First-principles data

Ra3ThTe7 (space group #44) | r2SCAN+rVV10 | unit-cell volume 885.5 Å³ | number of formula units Z 2 | volume per atom 40.25 Å³
PdCu3 (space group #25) | AM05 | volume of the unit cell (4 atoms) 49.12 Å³ | volume per atom 12.28 Å³
B7N4P3 (space group #119) | DFT-r2SCAN | unit-cell volume 228.0 Å³ | number of formula units Z 2
Cs3Rh2O4 (space group #63) | DFT-r2SCAN | cell volume V 770.8 Å³ | number of formula units Z 4 | volume per atom 21.41 Å³